| Crystal | Symmetry | Functional | net magnetization [Bohr magnetons per atom] |
|---|---|---|---|
| RbMo3O8 | P-3m1, no. 164 | DFT-HSE06 | 0.00 |